Calculations on MgCu5Ga2 (space group P4/mmm) with r²SCAN yield a NN Cu–Cu separation of 2.51 Å, a minimum copper–gallium bond distance d_min of 2.51 Å and a minimum magnesium–copper bond distance d_min of 2.62 Å.
With r2SCAN+rVV10, we obtain for Cs₃Ag₂PdCl₉ (space group P3̄m1) a minimum palladium–chlorine bond distance d_min of 2.41 Å, a minimum silver–chlorine bond distance d_min of 2.57 Å and a minimum cesium–chlorine bond distance d_min of 3.53 Å.
Calculations on Ba2MnPuSe5 (space group Cmc21) with r2SCAN+rVV10 yield a minimum manganese–selenium bond distance d_min of 2.44 Å, a minimum plutonium–selenium bond distance d_min of 2.76 Å and a minimum barium–selenium bond distance d_min of 3.20 Å.
Calculations on La₂Zn (space group P4/mmm) with r²SCAN yield a minimum lanthanum–zinc bond distance d_min of 3.22 Å and a NN La–La separation of 3.65 Å.
Calculations on Sr₂Co₂O₅ (space group P4/mmm) with r2SCAN+U yield a minimum cobalt–oxygen bond distance d_min of 1.81 Å and a minimum strontium–oxygen bond distance d_min of 2.68 Å.
Calculations on TiNiBi (space group Pmma) with r2SCAN+rVV10 yield a NN Ni–Ni separation of 2.37 Å, a minimum titanium–nickel bond distance d_min of 2.53 Å and a minimum nickel–bismuth bond distance d_min of 2.65 Å.
With r²SCAN, we obtain for MgTi₄InN₂ (space group P6̄m2) a minimum titanium–nitrogen bond distance d_min of 2.08 Å, a minimum titanium–indium bond distance d_min of 2.98 Å and a NN Mg–Mg separation of 3.07 Å.
Calculations on Ba₃LuB₉O₁₈ (space group P6₃/m) with r²SCAN yield a minimum boron–oxygen bond distance d_min of 1.32 Å, a minimum lutetium–oxygen bond distance d_min of 2.22 Å and a minimum barium–oxygen bond distance d_min of 2.71 Å.
Calculations on CoPd2 (space group C2/m) with r²SCAN yield a NN Co–Co separation of 2.42 Å and a minimum cobalt–palladium bond distance d_min of 2.54 Å.
With r²SCAN, we obtain for CeAc₂UN₄ (space group P2/m) a minimum uranium–nitrogen bond distance d_min of 2.27 Å, a minimum cerium–nitrogen bond distance d_min of 2.52 Å and a minimum actinium–nitrogen bond distance d_min of 2.72 Å.
Calculations on Ag₅In₂F₁₂ (space group C2/m) with r²SCAN yield a minimum indium–fluorine bond distance d_min of 2.04 Å and a minimum silver–fluorine bond distance d_min of 2.13 Å.
Calculations on Li5NiMn2O8 (space group C2/m) with r2SCAN+U yield a minimum manganese–oxygen bond distance d_min of 1.90 Å, a minimum nickel–oxygen bond distance d_min of 1.90 Å and a minimum lithium–oxygen bond distance d_min of 1.99 Å.
Calculations on KCuF6 (space group R-3m) with r²SCAN yield a minimum copper–fluorine bond distance d_min of 1.76 Å and a minimum potassium–fluorine bond distance d_min of 2.95 Å.
Calculations on Mg₄NiIn (space group C2/c) with r²SCAN yield a minimum magnesium–nickel bond distance d_min of 2.56 Å and a minimum magnesium–indium bond distance d_min of 2.96 Å.
Calculations on C₃₂H₃₄B₂N₄O₄ (space group P1̄) with r2SCAN+rVV10 yield a minimum hydrogen–oxygen bond distance d_min of 0.98 Å, a minimum carbon–hydrogen bond distance d_min of 1.08 Å, a minimum carbon–nitrogen bond distance d_min of 1.33 Å, a minimum boron–oxygen bond distance d_min of 1.36 Å and a NN C–C separation of 1.36 Å.
With r²SCAN, we obtain for Ti₃VNi₁₂ (space group P4/mmm) a NN Ni–Ni separation of 2.51 Å, a minimum titanium–nickel bond distance d_min of 2.51 Å and a minimum vanadium–nickel bond distance d_min of 2.51 Å.